First-principles data

monoclinic Ca4NiPt (space group C2/c, No. 15) was studied in r2SCAN, where its energy above hull (E_hull) equals 74 meV/atom, its atomisation energy per atom equals 3.51 eV/atom, its density of states at the Fermi level equals 0.49 per eV per atom, its Sommerfeld parameter γ from the bare DOS at EF equals 6.96 mJ/(mol K²), its density ρ equals 4.24 g cm⁻³ and its ΔHf (incl. SOC) equals -0.382 eV/atom.